Within DFT (r2SCAN), HoAG (Ho3Al5O12) is found to have an electron DOS effective mass of 1.0 m0, an effective density of states at the conduction band edge at room temperature of 2.6e+19 cm^-3, an energy separation to the next conduction band of 0.27 eV, an effective mass of holes of 3.2 m0, a m*_DOS,h of 5.1 m0 and an effective density of states in the valence band at room temperature of 2.9e+20 cm^-3.
a PtSe2/GaTe heterobilayer was studied in r2SCAN+rVV10, where its adhesion energy equals 12.94 meV/Å^2, its interlayer separation equals 3.658 angstrom and its interface dipole energy equals 0.127 eV.
CoSi3P3 (space group P21) was studied in DFT (r2SCAN), where its Raman shift of the strongest line equals 339 cm^-1, its area fraction of the most intense Raman line in per cent equals 7, its absolute Raman scattering efficiency of the strongest line equals 1100 ×10⁻⁹ per cm per sr, its total Raman scattering efficiency equals 16000 ×10⁻⁹ per cm per sr and its ⟨ε∞⟩ equals 16.31.
Within r2SCAN+rVV10, ZnInTe (space group P-4m2) is found to have an average volume per atom of 28 Å³/atom.
CuScSnS3 (space group Cmc2_1, No. 36) was studied in r2SCAN+rVV10, where its magnetic moment equals 0.0 μB/atom.
Within DFT (r2SCAN), TiNbSn2Sb2 (space group P4mm) is found to have an electron occupation of the 5p subshell per tin atom of 2.7, an electron occupation of the 5s subshell per antimony atom of 1.6, an occupied Sb 5s band centre relative to EF of -9.32 eV, an electron occupation of the 5p subshell per antimony atom of 3.4 and an occupied Sb 5p band centre relative to EF of -2.90 eV.
MgZnTe2 (space group Pmn2_1, No. 31) was studied in hybrid DFT (HSE06), where its calculated VBM–CBM gap equals 2.7 eV.
RhPdSn (space group P63/mmc) was studied in DFT (r2SCAN), where its average volume per atom equals 16 Å³/atom.